First-principles data

Within r²SCAN+rVV10 with HSE06 band edges, a film of 3C-Ag(100) on monoclinic Y₂SiO₅(101̄) (remark: this method failed a lab check: a barrier's change between two metals on one substrate) is found to have an electron barrier of 2.62 eV and a hole barrier of 3.94 eV. Within Boltzmann equation in r²SCAN+rVV10, with S's mass set to 127.6, 2H-WS2 (P63/mmc) (temperature: 300, mass of: S, mass: 127.6) is found to have a mean lattice thermal conductivity at 300 K by the Boltzmann equation in r2SCAN, with one element's mass changed of 42.73 W/(m K), a lattice thermal conductivity in its best direction at 300 K by the Boltzmann equation in r2SCAN, with one element's mass changed of 62.62 W/(m K), a lattice thermal conductivity in its worst direction at 300 K by the Boltzmann equation in r2SCAN, with one element's mass changed of 2.97 W/(m K), a ratio of the best direction's lattice thermal conductivity to the worst's at 300 K by the Boltzmann equation in r2SCAN, with one element's mass changed of 21.12, a mean lattice thermal conductivity with one isotope of each element at 300 K by the Boltzmann equation in r2SCAN, with one element's mass changed of 43.81 W/(m K) and a mean width of the phonons, as a share of their frequency, at 300 K by the Boltzmann equation in r2SCAN, with one element's mass changed of 0.23 %. Within DFT (r2SCAN), BaZnTe₂O₇ (#40) (remark: signs depend on the cell's orientation) is found to have a second-harmonic coefficient (d33) of 6.88 pm/V, a second-harmonic coefficient (d31) of -1.84 pm/V and a second-harmonic coefficient (d32) of -1.19 pm/V. Er incorporated on the Ta sublattice in Ta₂Si (ditantalum silicide) (#140) (1 in 16) was studied in HSE12s, where its density of states within about 0.4 eV of the Fermi level equals 0.460 states/eV per atom, its spin polarisation near the Fermi level equals 0.33 %, its net spin moment of the cell equals 3.114 μB and its largest spin moment on one atom equals 3.045 μB. BaMoO₄ (barium molybdate) (#88) (at 16 GPa) was studied in DFT-PBEsol, where its volume equals 14 Å³/atom. CN (Pnnm) (+0.8% biaxial strain in the (010) plane) was studied in PBEsol on HSE06 bands with spin–orbit coupling, where its electron mobility at 300 K (mean over directions) equals 59.92 cm²/(V s), its electron mobility at 300 K (in the strained plane, on average) equals 39.65 cm²/(V s), its electron mobility at 300 K (normal to the strained plane) equals 100.5 cm²/(V s), its hole mobility at 300 K (mean over directions) equals 812.4 cm²/(V s), its hole mobility at 300 K (in the strained plane, on average) equals 536.3 cm²/(V s) and its hole mobility at 300 K (normal to the strained plane) equals 1365 cm²/(V s). Within r²SCAN+rVV10, C₆H₈Ag₅N₃O₁₁S₂ (#12) is found to have a field gradient Vzz (S) of -2.14 ×10²¹ V/m², a field gradient's asymmetry (S) of 0.71, a quadrupole coupling size (S) of 3.60 MHz and a highest NQR line (S) of 1.94 MHz. Within HSE06 with spin–orbit coupling, Ca₆Si₂NF (#225) is found to have a undoped Seebeck coefficient (600 K) of 58 μV/K and a undoped Seebeck coefficient (900 K) of 64 μV/K. Within DFT (r2SCAN), ordered Sc₂In₀.₅Al₀.₅ (#187) is found to have a site moments (In) of -0.04 μB and a site moments (Al) of -0.06 μB. When ZnSe (F-43m) is measured, the shear modulus is 29.1 GPa and the Young's modulus is 69 GPa. ZnSe (zinc(II) selenide) (#186) was studied in DFT (r2SCAN), where its shear modulus equals 30 GPa and its Young's modulus equals 78 GPa. Within DFT (r2SCAN), ZnAsF5 (C2/c) is found to have an electrons per atom (filled shells, F 2p) of 5.6 and a band centre from the valence band top (filled shells, F 2p) of -3.36 eV. Mn2Co3IrGa2 (P-4m2) was studied in DFT (r2SCAN), where its hydrostatic bulk modulus equals 159 GPa.